Computed values

Ga₄CdSb₄Se (R3m, #160) / DFT-HSE06 / total magnetic moment 0.00 μB/formula unit
BiSb₂S₅ (C2/m, #12) / r²SCAN+rVV10 / magnetic moment 0.00 μB/formula unit
NbFeO₄ (F222, #22) / r²SCAN+rVV10 / total magnetic moment per formula unit 0.00 μB
Mn₂KRbP₂ (P4mm, #99) / DFT-r2SCAN / total magnetic moment per formula unit 0.00 μB
VNbTh₂S₆ (P2₁/c, #14) / DFT-r2SCAN / magnetic moment per formula unit 0.01 μB
Ga₅IrFe₄ (P4/mmm, #123) / MS-B86bl (remark: another spin order may be lower) / total magnetic moment 2.47 μB/formula unit
Sn₂Pd₂TaSc (I4̄2d, #122) / DFT-r2SCAN / magnetic moment 0.00 μB per formula unit
CuYBaS₃ (Cmcm, #63) / DFT-r2SCAN / magnetic moment 0.00 μB per formula unit